r2SCAN gives SrAuO2 (space group C2/m) a unit cell volume (Z = 4) of 254.2 Å³.